compound & symmetry & case & method & result \\
\hline
CO$_2$ & Pbcn, #60 & - & r2SCAN+rVV10 & calculated smallest direct gap 7.232 eV \\
CaLa$_2$Ga$_3$ & P4/mmm, #123 & -2.4% axial strain in the [001] direction & DFT (PBEsol) & lowest optical phonon at the zone centre (negative if imaginary) 55.86 cm⁻¹ \\
GaCrV3Se8 & R3m & - & r2SCAN meta-GGA & formation energy -0.91 eV/atom \\
V$_{13}$Re$_2$(320) surface & P$\bar{1}$, #2 & - & r2SCAN meta-GGA & work function 3.75 eV \\
Ca$_2$YCu$_3$O$_6$ & C2/m, #12 & - & r2SCAN meta-GGA & volume 11.7 Å³/atom \\
Mn$_2$Al$_{13}$ & P$\bar{1}$, #2 & - & r2SCAN meta-GGA & calculated band gap 0.00 eV \\
CaMgBe$_2$H$_8$ & P$\bar{3}$, #147 & - & r2SCAN meta-GGA & quadrupole coupling size (Mg) 5.27 MHz; highest NQR line (Mg) 1.58 MHz; field gradient Vzz (Be) -0.032 ×10²¹ V/m²; field gradient's asymmetry (Be) 0.00; quadrupole coupling size (Be) 0.041 MHz; highest NQR line (Be) 0.021 MHz \\
B2 UBi & - & - & r2SCAN+rVV10 & states at the Fermi level per eV per atom of its element (U 6d) 0.083; states at the Fermi level per eV per atom of its element (U 5f) 0.55; states at the Fermi level per eV per atom of its element (Bi 6s) 0.022; states at the Fermi level per eV per atom of its element (Bi 6p) 0.13 \\